{"compound": "triclinic YPSe2S2", "space_group": "P-1", "system": "conduction-band electrons", "method": "HSE06 with spin–orbit coupling", "maximum S²σ/τ at room temperature [×10¹⁰ W/(m K² s)]": 8.6, "maximum S²σ/τ at 600 K [×10¹⁰ W/(m K² s)]": 19, "maximum S²σ/τ at 900 K [×10¹⁰ W/(m K² s)]": 28}
{"compound": "orthorhombic TlCoPaS3", "space_group": "Cmcm", "method": "r2SCAN meta-GGA", "average net Bader charge per Tl atom [e]": 0.67, "average net Bader charge per Co atom [e]": 0.48, "average net Bader charge per Pa atom [e]": 2.12, "average net Bader charge per S atom [e]": -1.09}
{"compound": "orthorhombic RbH2I", "space_group": "Pmmn", "method": "r²SCAN+rVV10", "a-axis hole effective mass [m0]": 2.1, "m_h* along b [m0]": 2.6, "hole effective mass along the c axis [m0]": 9.5}
{"compound": "triclinic ZnV2O4", "space_group": "P1", "method": "r²SCAN+U", "energy above the convex hull [meV atom⁻¹]": 25, "density ρ [g/cm3]": 5.15, "measured": "ZnV2O4 (spinel, Fd-3m): density = 5.16 g/cm³ (X-ray density)"}